When HfMoO4(TeO3) in P3, trigonal is calculated with r2SCAN+D4, the unit-cell volume (10 atoms) is 182.8 Å³.
We ran GFN1-xTB (tight binding) on 3R-NbSe2 (remark: doubtful: it relaxed to a cell whose proportions differ from the given one's by over 8%) and found that its cell volume (hexagonal axes) is 159.0 Å³ and its number of atoms in the cell is 9.
We ran PBE on S in Cmmm, orthorhombic and found that its unit cell volume (2 atoms) is 34.27 Å³.
When cubic Heusler Mn3Ge is calculated with PBEsol (remark: doubtful), the unit cell volume (16 atoms) is 182.5 Å³.
When ThSnNTe2 in P4/nmm is calculated with r2SCAN+rVV10, the unit cell volume is 262.1 Å³ and the number of formula units Z is 2.
When KOsCl6 in F-43m, cubic is calculated with r2SCAN+rVV10, the cell volume V is 901.1 Å³, the number of atoms in the cell is 32 and the volume per atom is 28.16 Å³.
When HfTi3Si4 in Pmmm, orthorhombic is calculated with PBE, the cell volume is 124.1 Å³ and the number of formula units Z is 1.
We ran PBE on quartz-type GeO2 and found that its unit cell volume is 129.6 Å³ and its number of atoms in the cell is 9.
We ran optB88-vdW on Ti3Mo5 in Im-3m and found that its volume of the conventional unit cell is 250.6 Å³ and its number of formula units Z is 2.
When BaRh2Sn in R-3m, rhombohedral is calculated with SCAN+rVV10, the unit cell volume (hexagonal axes, 12 atoms) is 298.6 Å³ and the volume per atom is 24.89 Å³.
When PtRuNi2Si4 in Pm is calculated with PET-OMat-S (machine-learned potential), the volume of the unit cell (8 atoms) is 106.2 Å³ and the volume per atom is 13.28 Å³.
When hexagonal MnPtGa in P63/mmc, hexagonal is calculated with r²SCAN, the volume of the unit cell (Z = 2) is 90.36 Å³.